When a disordered solid solution of Hg0.879Pb0.121Te (F-43m) is calculated with r²SCAN+rVV10 (remark: The cell didn't keep the structure that is given, since its atoms moved up to 1.2 Å from their sites and it was strained by 5%, so its values are those of a distorted form; The semilocal gap was 0.21 eV narrower at other k-points than at the end members' valleys, so the gap is too wide by about that), the formation energy from the elements is -0.16 eV per atom. We ran SevenNet-l3i5 (machine-learned potential) on Cu7Ti5 (P-3m1) and found that its formation energy from the elements is -0.07 eV per atom. When La2Y3 (Pnma) is calculated with r²SCAN, the formation energy from the elements is 0.05 eV per atom. When BiRhO3 (R3c) is calculated with r²SCAN, the formation energy from the elements is -1.06 eV per atom. When Ba2GdInTe5 (Cmc21) is calculated with PBEsol, the formation energy from the elements is -1.31 eV per atom. When MoSi4Ti (F222) is calculated with r²SCAN+SOC, the formation energy from the elements is -0.47 eV per atom. When Co3GaGe3 (C2) is calculated with r²SCAN, the formation energy from the elements is -0.04 eV per atom. When SiU3 (I4/mmm) is calculated with PBEsol, the formation energy from the elements is -0.24 eV per atom. In the lab, SiU3 (I4/mcm) shows a formation enthalpy of -22 kcal/mol (298 K). We ran r²SCAN on Cd2HgMgS4 (I-42m) and found that its formation energy from the elements is -0.86 eV per atom. When B4Cr2V (Immm) is calculated with MACE-MPA-0 (machine-learned potential), the formation energy from the elements is -0.63 eV per atom. We ran r²SCAN on Cu2Fe3Pt3 (Immm) and found that its formation energy from the elements is -0.21 eV per atom. When AlV4S8 (F-43m) is calculated with PBEsol, the formation energy from the elements is -1.06 eV per atom.